Calculated properties

formula	space group	method	result
TaNpK2O6	Fm-3m, cubic	r2SCAN+U	unit cell volume (40 atoms) 567.2 Å³; volume per atom 14.18 Å³
magnesium boron nitride	P63/mmc, hexagonal	PBEsol	unit cell volume (Z = 2) 173.4 Å³